Calculated properties

## BaCaMgSbP (#36), substitutional lanthanum impurity at the barium site
r²SCAN+rVV10 with HSE06 band edges results
(0/+) donor level above the valence band: 1.28 eV
(0/+) donor level below the conduction band: 0.02 eV

## ordered Sr0.5Ca0.5UO4 (#166)
r2SCAN results
CBM effective mass: 4.10 m_0

## ordered Ga0.75Al0.25Sb (#215), antimony-on-aluminum antisite defect, in the growth limit that most favours this defect
r²SCAN+rVV10 with HSE06 band edges results
formation energy E_f of the defect with charge +2 for a Fermi level at the top of the valence band: 0.64 eV
formation energy E_f of the defect with charge +1 for a Fermi level at the top of the valence band: 1.06 eV
formation energy E_f of the defect with charge 0 for a Fermi level at the top of the valence band: 1.80 eV
formation energy E_f of the defect with charge -1 for a Fermi level at the top of the valence band: 3.31 eV
formation energy E_f of the defect with charge -2 for a Fermi level at the top of the valence band: 4.22 eV

## Ta3AlC2 (#194)
HSE06 + spin-orbit coupling results
intrinsic Seebeck coefficient at 600 K with DOS scattering: -2 μV K⁻¹
intrinsic Seebeck coefficient at 900 K with DOS scattering: -2 μV K⁻¹

## MnNiIr2 (#139)
r2SCAN results
unscreened plasma energy of the conduction electrons: 5.08 eV
unscreened plasma energy (minimum over polarisation directions): 3.81 eV
Q_LSP (−ε′/ε″) at 633 nm: 0.48
solar absorptance of an opaque sample: 28 %
VLT (10 nm film): 15 %
width of the energy range where the principal components of Re ε differ in sign: 0.00 eV

## Ru7Rh2Ni (#156)
LDA results
electronic DOS in a window of about ±0.4 eV centered on the Fermi energy: 1.026 states/eV per atom

## L12 PdCu3 (#221)
r2SCAN results
rms Fermi velocity: 8.03 10⁵ m/s
plasma frequency for light polarized along a: 7.23 eV
plasma frequency along the b axis: 7.23 eV
ħω_p,c: 7.23 eV

## Sr6YRh(BO3)6 (#148), holes
r²SCAN + spin-orbit coupling results
remark: The holes are so heavy that they may hop rather than move in bands, which the calculation assumes
max. power factor/τ (T = 300 K): 1.8 ×10¹⁰ W/(m K² s)
max. power factor/τ (T = 600 K): 1.3 ×10¹⁰ W/(m K² s)
max. power factor/τ (T = 900 K): 1.1 ×10¹⁰ W/(m K² s)